Calculated properties

Crystal	Symmetry	System	Method	Remark	Dissolution energy from the elemental solute [eV]
MnScSi2	Pbam	dilute Te solute	r²SCAN	it replaces Si; with a chemical potential of -0.14 eV for the replaced atom	0.50
rock-salt scandium monoselenide	Fm-3m	dilute Ba solute	r²SCAN	it replaces Sc; with a chemical potential of -0.27 eV for the replaced atom	0.17
Zr5MgN6	C2/m	dilute La solute	r²SCAN	it replaces Mg; with a chemical potential of -1.76 eV for the replaced atom	-0.71